First-principles data

At the r2SCAN level, a lead dopant on a molybdenum site in ordered W0.8Mo0.2 in I4/m (1 in every 5 substituted) shows an a-axis length of 7.116 Å, a c-axis lattice parameter of 3.182 Å, an average bond length at the dopant site (8 nearest neighbors) of 2.834 Å and a relative change in mean atomic volume of 1.598 %. According to r2SCAN, ZrAgInAl in Pmmm has an enthalpy of formation of -0.33 eV per atom. At the r2SCAN level, Co3Si5P in P-3m1 shows a theoretical density of 5.14 g/cm^3, an energy above the lowest-energy combination of other phases of 43 meV/atom, an E_coh per atom of 4.93 eV per atom and a D(EF) of 0.25 per eV per atom. At the r2SCAN+rVV10 with HSE06 band edges level, a nitrogen antisite on the boron site in h-BN in P63/mmc (Δμ at the growth limit of lowest defect ΔHf) (remark: further charges may be stable; The perfect crystal gains by a distortion that a defect or a carrier set off in another calculation, so it is probably unstable at 0 K, and these numbers are for the undistorted form) shows a formation energy at the VBM for charge state +2 of 3.72 eV, a formation energy at the VBM for charge state +1 of 4.08 eV and a formation energy at the VBM for charge state 0 of 5.94 eV. According to LDA, the (11-20) surface of In3Al2P4Sb in R3m (6.2 Å film) has a CBM depth below vacuum of 4.95 eV. According to r2SCAN+rVV10, C14H12Br2HgN2O4 in C2/c has a Bader partial charge averaged over N sites of -1.33 e, a Bader partial charge averaged over H sites of 0.09 e, a Bader partial charge averaged over Hg sites of 0.78 e, a Bader partial charge averaged over C sites of 0.46 e, a Bader partial charge averaged over O sites of -1.18 e and a Bader partial charge averaged over Br sites of -0.47 e. At the r2SCAN level, Hf4Mn in I4/m shows an electric field gradient Vzz at Hf of 6.65 ×10²¹ V/m², a hafnium electric field gradient (EFG) asymmetry parameter of 0.06, an absolute value of the nuclear quadrupole coupling constant of hafnium of 542 MHz, a maximum hafnium nuclear quadrupole resonance (NQR) frequency of 116 MHz, an electric field gradient Vzz at Mn of -0.77 ×10²¹ V/m² and a manganese electric field gradient (EFG) asymmetry parameter of 0.00. According to r2SCAN+rVV10, AlWReO8 in P3m1 has an E above hull of 24 meV/atom, an E_coh per atom of 6.18 eV per atom, a theoretical density of 5.57 g/cm^3 and a formation energy with SOC of -2.264 eV per atom. According to r2SCAN+rVV10, TaTe4Br (2L) (remark: this method failed a lab check: work of separation) has a work of separation of 0.308 J/m^2. According to r2SCAN, Sc2MgAu in P4/mmm has an enthalpy of formation of -0.47 eV per atom. At the r2SCAN+rVV10 level, Fm-3m Co2FeAl(111) on P-3m1 Sm2O2S(0001) shows a smallest cross-interface atomic separation of 1.83 Å. At the r2SCAN level, Co2CuGa3 in P4/mmm shows a d ln M/d ln V of 1.93 and an incompressibility K of 160 GPa.